First-principles data

r²SCAN+SOC gives conduction electrons in cubic CdPo (space group F-43m) (remark: The undoped crystal's own electrons and holes change the coefficient by 10 μV/K or more up to 10¹⁸ per cm³ at 300 K, up to 10¹⁹ at 600 K and up to 10¹⁹ at 900 K, and the second set's often at heavier doping and lower temperature too. Those values hang on the gap, and on giving electrons and holes the same relaxation time. r2SCAN can close a real gap. HSE06 gives these bands no gap) a maximum power factor per unit relaxation time (PF/τ) at 300 K of 1.1 ×10¹⁰ W/(m K² s), a maximum power factor per unit relaxation time (PF/τ) at 600 K of 3.1 ×10¹⁰ W/(m K² s) and a maximum power factor per unit relaxation time (PF/τ) at 900 K of 9.0 ×10¹⁰ W/(m K² s).